DFT results

trigonal Ga₂FeO₄ [P3̄m1, no. 164] by TASK (remark: another spin order may be lower) → M_tot 4.23 μB per formula unit
orthorhombic Ir₃Y [Pbcm, no. 57] by r2SCAN → magnetic moment 0.00 μB/formula unit
cubic NiSe₂ by OFR2 → net magnetic moment 0.00 μB per formula unit
cubic PrN [Fm3̄m, no. 225] by LDA (remark: other calculations of this phase find no net moment) → magnetic moment per formula unit 2.00 μB